First-principles data

tetragonal Y$_{5}$Co$_{2}$Sn (I4/mcm, tetragonal)
functional: DFT (r2SCAN)
mean Bader charge (Y): 1.33 e
mean Bader charge (Co): -2.06 e
mean Bader charge (Sn): -2.52 e

MgPd8Sn2 (Immm)
functional: DFT (r2SCAN)
mean Bader charge (Mg): 1.61 e
mean Bader charge (Pd): -0.41 e
mean Bader charge (Sn): 0.84 e

monoclinic C$_{15}$H$_{18}$Br$_{3}$ClO$_{3}$ (C2, monoclinic)
functional: r²SCAN+rVV10
mean Bader charge (O): -1.09 e
mean Bader charge (Br): -0.14 e
mean Bader charge (Cl): -0.30 e

monoclinic Na$_{3}$Tl$_{2}$TaSe$_{6}$ (C2/m, monoclinic)
functional: r²SCAN+rVV10
mean Bader charge (Na): 0.86 e
mean Bader charge (Tl): 0.69 e
mean Bader charge (Ta): 1.96 e
mean Bader charge (Se): -0.99 e

LiCu5Br12 (C2/m)
functional: r²SCAN+rVV10
mean Bader charge (Li): 0.90 e
mean Bader charge (Cu): 0.82 e
mean Bader charge (Br): -0.42 e

CeNbGe3 (P63/mmc)
functional: DFT (r2SCAN)
mean Bader charge (Ce): 1.52 e
mean Bader charge (Nb): 0.84 e
mean Bader charge (Ge): -0.79 e

hexagonal Y$_{5}$In$_{3}$Al (P6$_{3}$/mcm, hexagonal)
functional: DFT (r2SCAN)
mean Bader charge (Y): 1.41 e
mean Bader charge (In): -1.97 e
mean Bader charge (Al): -1.15 e

tetragonal Zr$_{2}$Zn$_{2}$Al (P4/mbm, tetragonal)
functional: DFT (r2SCAN)
mean Bader charge (Zr): 1.32 e
mean Bader charge (Zn): -1.51 e
mean Bader charge (Al): 0.37 e

CaNi4AsP2 (P4/mmm)
functional: DFT (r2SCAN)
mean Bader charge (Ca): 1.38 e
mean Bader charge (Ni): 0.07 e
mean Bader charge (As): -0.33 e
mean Bader charge (P): -0.67 e

CsK2Fe3(P2O7)2Cl (P-1)
functional: r²SCAN+U
mean Bader charge (Cs): 0.90 e
mean Bader charge (K): 0.88 e
mean Bader charge (Fe): 1.53 e
mean Bader charge (P): 3.86 e
mean Bader charge (O): -1.57 e
mean Bader charge (Cl): -0.79 e

monoclinic C$_{6}$H$_{16}$Cl$_{2}$N$_{2}$ (P2$_{1}$/c, monoclinic)
functional: r²SCAN+rVV10
mean Bader charge (C): 0.11 e
mean Bader charge (H): 0.20 e
mean Bader charge (N): -1.16 e
mean Bader charge (Cl): -0.76 e

K2ZnSn (Cmcm)
functional: DFT (r2SCAN)
mean Bader charge (K): 0.73 e
mean Bader charge (Zn): -0.27 e
mean Bader charge (Sn): -1.19 e

tetragonal ordered BaAu$_{2}$In$_{0.5}$Al$_{1.5}$ (P$\bar{4}$m2, tetragonal)
functional: DFT (r2SCAN)
mean Bader charge (Ba): 1.29 e
mean Bader charge (Au): -1.74 e
mean Bader charge (In): 0.34 e
mean Bader charge (Al): 1.34 e

tetragonal Zr$_{2}$MnGa$_{8}$ (P4/mmm, tetragonal)
functional: DFT (r2SCAN)
mean Bader charge (Zr): 1.32 e
mean Bader charge (Mn): 0.10 e
mean Bader charge (Ga): -0.34 e

triclinic C$_{20}$H$_{20}$Cl$_{2}$N$_{2}$O$_{4}$ (P$\bar{1}$, triclinic)
functional: r²SCAN+rVV10
mean Bader charge (C): 0.28 e
mean Bader charge (H): 0.13 e
mean Bader charge (O): -1.21 e
mean Bader charge (N): -1.38 e
mean Bader charge (Cl): -0.29 e

PdTeS (C2/m)
functional: DFT (r2SCAN)
mean Bader charge (Pd): 0.08 e
mean Bader charge (Te): 0.18 e
mean Bader charge (S): -0.26 e

monoclinic MnPtAsO$_{6}$ (C2/c, monoclinic)
functional: r²SCAN+U
mean Bader charge (Mn): 1.89 e
mean Bader charge (Pt): 1.70 e
mean Bader charge (As): 2.83 e
mean Bader charge (O): -1.07 e

RhPd14Zn (Amm2)
functional: DFT (r2SCAN)
mean Bader charge (Rh): 0.03 e
mean Bader charge (Pd): -0.04 e
mean Bader charge (Zn): 0.59 e

tetragonal LaYRu$_{4}$P$_{4}$ (P4/mmm, tetragonal)
functional: DFT (r2SCAN)
mean Bader charge (La): 1.58 e
mean Bader charge (Y): 1.76 e
mean Bader charge (Ru): -0.27 e
mean Bader charge (P): -0.56 e

orthorhombic Ca$_{2}$GeSe$_{4}$ (Pnma, orthorhombic)
functional: r²SCAN+rVV10
mean Bader charge (Ca): 1.51 e
mean Bader charge (Ge): 1.08 e
mean Bader charge (Se): -1.03 e

tetragonal Cs$_{2}$TaSI$_{5}$ (I4mm, tetragonal)
functional: r²SCAN+rVV10
mean Bader charge (Cs): 0.84 e
mean Bader charge (Ta): 1.97 e
mean Bader charge (S): -0.81 e
mean Bader charge (I): -0.57 e

monoclinic Er$_{3}$Si$_{3}$O$_{10}$F (P2$_{1}$/c, monoclinic)
functional: DFT (r2SCAN)
mean Bader charge (Er): 2.30 e
mean Bader charge (Si): 3.32 e
mean Bader charge (O): -1.60 e
mean Bader charge (F): -0.81 e

tetragonal UCuP$_{2}$ (I4/mmm, tetragonal)
functional: DFT (r2SCAN)
mean Bader charge (U): 1.66 e
mean Bader charge (Cu): 0.19 e
mean Bader charge (P): -0.92 e

SrSnP (P4/nmm)
functional: r²SCAN+rVV10
mean Bader charge (Sr): 1.45 e
mean Bader charge (Sn): 0.07 e
mean Bader charge (P): -1.52 e

orthorhombic CsEuAt$_{3}$ (Cmcm, orthorhombic)
functional: r²SCAN+rVV10
mean Bader charge (Cs): 0.80 e
mean Bader charge (Eu): 1.43 e
mean Bader charge (At): -0.74 e

hexagonal Hf$_{3}$IrCu$_{2}$Al$_{3}$ (P$\bar{6}$2m, hexagonal)
functional: DFT (r2SCAN)
mean Bader charge (Hf): 1.55 e
mean Bader charge (Ir): -4.24 e
mean Bader charge (Cu): -2.38 e
mean Bader charge (Al): 1.45 e

LaMgAuSi2 (I-4m2)
functional: DFT (r2SCAN)
mean Bader charge (La): 1.50 e
mean Bader charge (Mg): 1.58 e
mean Bader charge (Au): -1.28 e
mean Bader charge (Si): -0.90 e

trigonal ZnCoIrO$_{6}$ (P$\bar{3}$1c, trigonal)
functional: r²SCAN+U
mean Bader charge (Zn): 1.47 e
mean Bader charge (Co): 1.57 e
mean Bader charge (Ir): 2.34 e
mean Bader charge (O): -0.89 e

ZrPd2Au (Pmmn)
functional: DFT (r2SCAN)
mean Bader charge (Zr): 1.83 e
mean Bader charge (Pd): -0.54 e
mean Bader charge (Au): -0.75 e

orthorhombic La$_{2}$IrSi$_{3}$ (Fmmm, orthorhombic)
functional: DFT (r2SCAN)
mean Bader charge (La): 1.56 e
mean Bader charge (Ir): -1.78 e
mean Bader charge (Si): -0.45 e

KNa3MoO5 (C2/m)
functional: DFT (r2SCAN)
mean Bader charge (K): 0.85 e
mean Bader charge (Na): 0.87 e
mean Bader charge (Mo): 2.75 e
mean Bader charge (O): -1.24 e

orthorhombic LaInSnGe (Pmmm, orthorhombic)
functional: DFT (r2SCAN)
mean Bader charge (La): 1.33 e
mean Bader charge (In): -0.13 e
mean Bader charge (Sn): -0.46 e
mean Bader charge (Ge): -0.74 e